## PbBr2 (Pnma), sheet, 2 layers
rev-vdW-DF2 results
cleavage energy E_cl: 0.16 J m-2